When MnCrCl<sub>6</sub> [C2] is calculated with r2SCAN+U+rVV10, the T<sub>N</sub> is 23 K, the magnetic transition temperature (MFA) is 92 K, the paramagnetic Curie–Weiss temperature is 64 K, the spin-wave bandwidth is 26 meV, the highest magnon speed is 1.6 km/s and the slowest spin-wave velocity v<sub>sw</sub> is 0.49 km/s.
We ran r2SCAN+U on iron(II) selenate [Pmn2<sub>1</sub>] and found that its T<sub>N</sub> is 24 K, its magnetic transition temperature (MFA) is 37 K, its paramagnetic Curie–Weiss temperature is -52 K, its spin-wave bandwidth is 5.7 meV, its highest magnon speed is 2.6 km/s and its slowest spin-wave velocity v<sub>sw</sub> is 0.83 km/s.
When Ca<sub>2</sub>AlMoO<sub>5</sub> [Cc] is calculated with r²SCAN, the T<sub>N</sub> is 340 K, the magnetic transition temperature (MFA) is 696 K, the paramagnetic Curie–Weiss temperature is -674 K, the spin-wave bandwidth is 140 meV, the highest magnon speed is 61 km/s and the slowest spin-wave velocity v<sub>sw</sub> is 6.8 km/s.
We ran r²SCAN on Zr<sub>2</sub>FeAg [P4/mmm] and found that its T<sub>N</sub> is 571 K, its magnetic transition temperature (MFA) is 926 K and its paramagnetic Curie–Weiss temperature is 885 K.
When Na2SrCoO4 [I-4] is calculated with r2SCAN+U, the T<sub>N</sub> is 12 K, the magnetic transition temperature (MFA) is 23 K, the paramagnetic Curie–Weiss temperature is -31 K, the spin-wave bandwidth is 4.3 meV and the highest magnon speed is 2.6 km/s.
We ran r2SCAN+U on Ba2TiO3F [P4/nmm] and found that its T<sub>N</sub> is 2.2 K, its magnetic transition temperature (MFA) is 5.5 K, its paramagnetic Curie–Weiss temperature is -4.3 K, its spin-wave bandwidth is 3.5 meV and its highest magnon speed is 1.5 km/s.
When cesium chromium triiodide [Pbcn] is calculated with r2SCAN+U+rVV10, the T<sub>N</sub> is 23 K, the magnetic transition temperature (MFA) is 43 K, the paramagnetic Curie–Weiss temperature is -25 K, the spin-wave bandwidth is 6.7 meV, the highest magnon speed is 2.3 km/s and the slowest spin-wave velocity v<sub>sw</sub> is 1.4 km/s. Experiment gives CsCrI3 (P63/mmc) a Néel temperature of 27 K (neutron diffraction) and a Curie-Weiss temperature of -163 K (Curie-Weiss fit 77 to 300 K, magnetic susceptibility).
We ran r²SCAN on ScNbGe [I4/mmm] and found that its T<sub>N</sub> is 134 K, its magnetic transition temperature (MFA) is 173 K, its paramagnetic Curie–Weiss temperature is 142 K and its spin-wave bandwidth is 295 meV.
We ran r2SCAN+U on LaNiO<sub>2</sub>(O<sub>2</sub>) [P-1] and found that its T<sub>N</sub> is 16 K, its magnetic transition temperature (MFA) is 21 K, its paramagnetic Curie–Weiss temperature is -17 K, its spin-wave bandwidth is 14 meV, its highest magnon speed is 5.7 km/s and its slowest spin-wave velocity v<sub>sw</sub> is 3.6 km/s.
We ran r2SCAN+rVV10 on LiRuCl2F4 [P-421m] and found that its T<sub>N</sub> is 60 K, its magnetic transition temperature (MFA) is 145 K, its paramagnetic Curie–Weiss temperature is -145 K, its spin-wave bandwidth is 27 meV and its highest magnon speed is 14 km/s.
We ran r²SCAN on CoIrCuGe [F-43m] and found that its T<sub>N</sub> is 256 K, its magnetic transition temperature (MFA) is 347 K, its paramagnetic Curie–Weiss temperature is -440 K and its spin-wave bandwidth is 178 meV.
When Ba<sub>2</sub>SnVO<sub>6</sub> [I4/mmm] is calculated with r2SCAN+U, the T<sub>N</sub> is 4.4 K, the magnetic transition temperature (MFA) is 11 K, the paramagnetic Curie–Weiss temperature is -11 K, the spin-wave bandwidth is 5.7 meV and the highest magnon speed is 3.5 km/s.